Computed values

| compound | space group | system | functional | film's refractive index n at 193 nm | film's extinction coefficient k at 193 nm |
|---|---|---|---|---|---|
| W<sub>7</sub>Sc<sub>8</sub>Gd<sub>8</sub>TeO<sub>48</sub> | P1, triclinic | gap: HSE06, wavelength: 193, period: 100, width: 28, height: 150 | r2SCAN with the gap of HSE06, with independent particles | 2.19 | 1.17 |